DFT results

r²SCAN shifted to the HSE06 gap run on KLiIn₂O₄ (Cmcm, no. 63) finished: n_∞ = 1.94, optical dielectric constant = 3.77, n(589 nm) = 2.01, Δn (long-wavelength limit) = 0.016, refractive-index anisotropy at 589 nm = 0.012, direct absorption edge (α = 1 μm⁻¹) = 2.91 eV
DFT-r2SCAN run on V₃SiS₆ (P6₃/mcm, no. 193) finished: hull distance = 228 meV atom⁻¹, crystal binding energy relative to isolated atoms = 4.55 eV atom⁻¹, density ρ = 3.78 g/cm3